Crystal, Symmetry, Functional, Remark, Result
orthorhombic Al3Er2N5, "Pmn21, #31", r2SCAN meta-GGA, 4f moments left out, magnetic moment 0.00 μB/formula unit
cubic GaTl2LiF6, "Fm-3m, #225", r2SCAN meta-GGA, -, net moment per formula unit 0.00 μB
tetragonal CrMgSi4O10, "P4/ncc, #130", r²SCAN+U, -, net magnetic moment 0.00 μB/formula unit
tetragonal AuEuP, "I-4m2, #119", AM05+U+SOC, another spin order may be lower, magnetic moment per formula unit 7.00 μB